{"compound": "NaHf₄N₅(001)", "space_group": "I4/m", "system": "slab: large", "method": "r²SCAN", "H adsorption energy (r2SCAN) [eV]": -0.27}